Calculated properties

[SevenNet-l3i5 (machine-learned potential)] Hf2NiGeSi [C2/m]: E_form = -0.83 eV per atom
[r2SCAN meta-GGA] SrScS2F [P4/mmm]: CBM effective mass = 0.41 m_0
[r2SCAN+rVV10] Ga2Te3 [Cc], (010) surface, ending in GaTe2 over Te, from the bulk band edges: surface ionization potential = 4.98 eV
[HSE06 hybrid DFT] Ag5Cu3 [P2/m], +1.6% biaxial strain in the (001) plane, other dimensions held: DOS within ~0.2 eV of EF = 0.257 states/eV per atom
[r2SCAN meta-GGA] ScZnGe [Pnma, #62]: reflectivity (450 nm) = 47 %, reflectivity (550 nm) = 49 %, reflectivity (633 nm) = 51 %, reflectivity (650 nm) = 52 %
[HSE06 hybrid DFT] Li2CuSbS4 [Pc], +1% biaxial strain in the (001) plane: calculated E_gap = 2.10 eV
[r2SCAN meta-GGA] BaScMgSn₂ [I4̄m2, #119]: electric field gradient (EFG) Vzz at barium nuclei = 1.53 ×10²¹ V/m², asymmetry parameter of the electric field gradient at Ba = 0.00, magnitude of CQ(Ba) = 8.73 MHz, highest zero-field quadrupole resonance frequency of the Ba nuclei = 4.36 MHz, electric field gradient (EFG) Vzz at scandium nuclei = -0.94 ×10²¹ V/m², asymmetry parameter of the electric field gradient at Sc = 0.00
[DFT (PBEsol)] RuIrO₄ [Cmmm, #65], F at the O position (next to 2 Ir and 1 Ru), site fraction 1/16: ΔE_sub = 0.28 eV
[r2SCAN+rVV10] Ag(001)/BaO-ended BaZrO₃(001) (remark: this method failed a lab check: a work of adhesion's change between two substrates): ideal work of separation (W_sep) = 0.66 J/m2, work of adhesion Wad (at most 2γ_metal) = 0.66 J/m2, equilibrium contact angle = 119 deg
[r2SCAN meta-GGA] Sc2Zn3Al [P63/mmc]: incompressibility = 92 GPa
[r2SCAN+rVV10] K2MgSn2S6 [C2/m], at 300 K: phonon frequency at 50% of cumulative κ_lat (grain size 100 nm) = 59 cm^-1, phonon frequency at 90% of cumulative κ_lat (grain size 100 nm) = 203 cm^-1
[r2SCAN+U] CsMo₄O₄(P₃O₁₀)(P₂O₇)₂ [P1̄, #2]: electric field gradient (EFG) Vzz at cesium nuclei = -5.31 ×10²¹ V/m², asymmetry parameter of the electric field gradient at Cs = 0.96, magnitude of CQ(Cs) = 0.440 MHz, highest zero-field quadrupole resonance frequency of the Cs nuclei = 0.085 MHz
[r2SCAN+rVV10] Fm-3m Cu(100) on Fd-3m MgAl2O4(100): shortest interfacial contact distance = 1.97 angstrom
[DFT (PBEsol)] MgCd4S2Se3 [R3m], on the lattice of MgZn4S2Se3: lowest zone-center optical phonon frequency (negative if imaginary) = -31.29 cm^-1
[r2SCAN meta-GGA] Sc₄Si₂N [I4/mmm, #139]: reflectivity (450 nm) = 39 %, reflectivity (550 nm) = 46 %, reflectivity (633 nm) = 49 %, reflectivity (650 nm) = 49 %
[r2SCAN meta-GGA] Na₃Sc₃HfO₈ [R3̄m, #166]: electron mass m* in the basal (ab) plane = 1.0 m_0, electron effective mass along [001] = 2.1 m_0
[r2SCAN meta-GGA] Ba₂In₁₅Sn₂ [R3̄m, #166]: electric field gradient (EFG) Vzz at barium nuclei = 1.18 ×10²¹ V/m², asymmetry parameter of the electric field gradient at Ba = 0.00, magnitude of CQ(Ba) = 6.74 MHz, highest zero-field quadrupole resonance frequency of the Ba nuclei = 3.37 MHz, electric field gradient (EFG) Vzz at tin nuclei = -3.46 ×10²¹ V/m², asymmetry parameter of the electric field gradient at Sn = 0.00
[DD-RSH-CAM] delta-germanium disulphide, Ge interstitial (remark: further charges may be stable): E(0/+2) - E_VBM = 1.93 eV, E_CBM - E(0/+2) = 2.18 eV
[MACE-MPA-0 (machine-learned potential)] AgBi₂Sb [Pmmm, #47] (remark: without LO-TO splitting): ω_max(Γ) = 80 cm^-1
[r2SCAN+rVV10] Ba2Pd4Bi3Sb [P-4m2]: abs. cross section per particle volume (small sphere in water, 400–700 nm) = 25 μm²/μm³, abs. cross section per particle volume (small sphere in water, 700–1350 nm) = 7.5 μm²/μm³
[r2SCAN meta-GGA] Y₂NiPtC [P4/mmm, #123]: bare Drude plasma energy = 4.18 eV, minimum unscreened plasma energy over polarizations = 3.58 eV, lowest plasmon energy = 7.36 eV, αs (opaque sample) = 46 %, luminous transmittance of a 10 nm thick film = 28 %, hyperbolic spectral bandwidth Δ(ħω) = 0.00 eV
[r2SCAN meta-GGA] La₂CoRuGe₂ [P4̄m2, #115]: antiferromagnetic-to-paramagnetic transition temperature = 13 K, magnetic transition temperature (MFA) = 22 K, Curie–Weiss θ = -32 K, bandwidth of the spin-wave dispersion = 44 meV
[r2SCAN meta-GGA] Sc₂ZrAl₂ [Cmcm, #63]: calculated E_gap = 0.00 eV
[HSE06 hybrid DFT] Mg₂HgSe₂Te [Cm, #8] (remark: doubtful: it includes the strain energy of another functional's geometry): E_form = -0.93 eV per atom